a-Al₄₀O₆₀ (at.%), Al-site Mn (MnAl), mean across sites | HSE06 hybrid DFT (remark: this method missed its lab check; a learned potential made the glass; only 3 of 6 sites gave a value) | vertical level above valence band (charge +2 to +1) 1.59 eV | vertical level below conduction band (charge +2 to +1) 3.95 eV
amorphous La2Si2O7, H on O's site, mean over sites | HSE06 hybrid DFT (remark: this method missed its lab check; a learned potential made the glass) | vertical level above valence band (charge 0 to +1) 2.91 eV | vertical level below conduction band (charge 0 to +1) 2.93 eV | vertical level above valence band (charge 0 to -1) 5.69 eV | vertical level below conduction band (charge 0 to -1) 0.16 eV | vertical level above valence band (charge -1 to 0) 2.01 eV | vertical level below conduction band (charge -1 to 0) 3.92 eV
amorphous Y2O3, C on O's site, mean over sites | HSE06 hybrid DFT (remark: this method missed its lab check; a learned potential made the glass) | vertical level above valence band (charge +2 to +1) 4.07 eV | vertical level below conduction band (charge +2 to +1) 1.13 eV | vertical level above valence band (charge +1 to +2) 1.63 eV | vertical level below conduction band (charge +1 to +2) 3.57 eV | vertical level above valence band (charge +1 to 0) 4.59 eV | vertical level below conduction band (charge +1 to 0) 0.61 eV
a-Hf₁₈.₁₈Si₁₈.₁₈N₁₈.₁₈O₄₅.₄₅ (at.%), Hf-site Pb (PbHf), mean across sites | HSE06 hybrid DFT (remark: this method missed its lab check in oxides; a learned potential made the glass) | vertical level above valence band (charge 0 to -1) 3.16 eV | vertical level below conduction band (charge 0 to -1) 1.23 eV | vertical level above valence band (charge -1 to 0) 0.50 eV | vertical level below conduction band (charge -1 to 0) 3.92 eV | vertical level above valence band (charge -1 to -2) 2.76 eV | vertical level below conduction band (charge -1 to -2) 1.62 eV
a-La₂₀Al₂₀O₆₀ (at.%), Al-site As (AsAl), mean across sites | HSE06 hybrid DFT (remark: this method missed its lab check; a learned potential made the glass; only 3 of 6 sites gave a value) | vertical level above valence band (charge 0 to +1) -0.02 eV | vertical level below conduction band (charge 0 to +1) 5.31 eV
a-Zr₁₈.₁₈Al₁₈.₁₈O₆₃.₆₄ (at.%), Al-site P (PAl), mean across sites | HSE06 hybrid DFT (remark: this method missed its lab check; a learned potential made the glass; only 3 of 6 sites gave a value) | vertical level above valence band (charge +1 to +2) 0.87 eV | vertical level below conduction band (charge +1 to +2) 4.20 eV | vertical level above valence band (charge +1 to 0) 4.65 eV | vertical level below conduction band (charge +1 to 0) 0.42 eV
a-Al₅₀N₅₀ (at.%), Al-site Hf (HfAl), mean across sites | HSE06 hybrid DFT (remark: this method missed its lab check in oxides; a learned potential made the glass) | vertical level above valence band (charge 0 to +1) 1.85 eV | vertical level below conduction band (charge 0 to +1) 1.68 eV
a-Ti₃₃.₃₃O₆₆.₆₇ (at.%), Ti-site Rh (RhTi), mean across sites | HSE06 hybrid DFT (remark: this method missed its lab check; a learned potential made the glass; only 2 of 6 sites gave a value) | vertical level above valence band (charge -1 to -2) 3.88 eV | vertical level below conduction band (charge -1 to -2) 0.37 eV | vertical level above valence band (charge -2 to -3) 4.15 eV | vertical level below conduction band (charge -2 to -3) 0.06 eV
a-In₄₀O₆₀ (at.%), interstitial Ni (Niᵢ), mean across sites | HSE06 hybrid DFT (remark: this method missed its lab check; a learned potential made the glass; only 1 of 6 sites gave a value) | vertical level above valence band (charge +3 to +4) -0.75 eV | vertical level below conduction band (charge +3 to +4) 2.94 eV | vertical level above valence band (charge 0 to +1) 1.86 eV | vertical level below conduction band (charge 0 to +1) 0.35 eV
amorphous HfSiO4, Sb on Hf's site, mean over sites | HSE06 hybrid DFT (remark: this method missed its lab check; a learned potential made the glass) | vertical level above valence band (charge +1 to 0) 4.63 eV | vertical level below conduction band (charge +1 to 0) 1.31 eV | vertical level above valence band (charge 0 to +1) 1.00 eV | vertical level below conduction band (charge 0 to +1) 4.94 eV | vertical level above valence band (charge 0 to -1) 3.78 eV | vertical level below conduction band (charge 0 to -1) 2.16 eV
a-Sn₃₃.₃₃O₆₆.₆₇ (at.%), O-site C (CO), mean across sites | HSE06 hybrid DFT (remark: this method missed its lab check; a learned potential made the glass) | vertical level above valence band (charge -2 to -1) 1.91 eV | vertical level below conduction band (charge -2 to -1) 0.36 eV
a-La₄₀O₆₀ (at.%), La-site Nb (NbLa), mean across sites | HSE06 hybrid DFT (remark: this method missed its lab check; a learned potential made the glass) | vertical level above valence band (charge +1 to +2) 2.35 eV | vertical level below conduction band (charge +1 to +2) 2.41 eV | vertical level above valence band (charge 0 to +1) 2.62 eV | vertical level below conduction band (charge 0 to +1) 2.16 eV | vertical level above valence band (charge -1 to 0) 2.86 eV | vertical level below conduction band (charge -1 to 0) 1.92 eV
amorphous Si3N4, C on Si's site, mean over sites | HSE06 hybrid DFT (remark: this method missed its lab check in oxides; a learned potential made the glass) | vertical level above valence band (charge -1 to 0) 1.58 eV | vertical level below conduction band (charge -1 to 0) 2.65 eV
amorphous Si4O5N2, N vacancy, mean over sites | HSE06 hybrid DFT (remark: this method missed its lab check in oxides; a learned potential made the glass; HSE06 spreads holes too much in silica; only 2 of 6 sites gave a value) | vertical level above valence band (charge +1 to 0) 4.88 eV | vertical level below conduction band (charge +1 to 0) 0.76 eV
a-Hf₃₃.₃₃O₆₆.₆₇ (at.%), Hf-site Mn (MnHf), mean across sites | HSE06 hybrid DFT (remark: this method missed its lab check; a learned potential made the glass; only 1 of 6 sites gave a value) | vertical level above valence band (charge 0 to +1) -0.09 eV | vertical level below conduction band (charge 0 to +1) 5.73 eV
a-Ca₁₀Mg₁₀Si₂₀O₆₀ (at.%), Mg-site Cr (CrMg), mean across sites | HSE06 hybrid DFT (remark: this method missed its lab check; a learned potential made the glass; HSE06 spreads holes too much in silica; only 1 of 6 sites gave a value) | vertical level above valence band (charge 0 to -1) 6.27 eV | vertical level below conduction band (charge 0 to -1) -0.61 eV
a-Zr₃₃.₃₃O₆₆.₆₇ (at.%), Zr-site Ge (GeZr), mean across sites | HSE06 hybrid DFT (remark: this method missed its lab check; a learned potential made the glass; only 3 of 6 sites gave a value) | vertical level above valence band (charge +1 to 0) 2.48 eV | vertical level below conduction band (charge +1 to 0) 2.65 eV